MgLaCu2P2 [P-3m1]
functional: r2SCAN
average volume per atom: 17.5 Å³ per atom

W2MoTe4Se2 [P-6m2]
functional: r²SCAN+rVV10
average volume per atom: 24.7 Å³ per atom

ZrSb [Cmcm]
functional: r2SCAN
average volume per atom: 23.8 Å³ per atom

NiCo3O8 [R-3m]
functional: r²SCAN+U+rVV10
average volume per atom: 9.9 Å³ per atom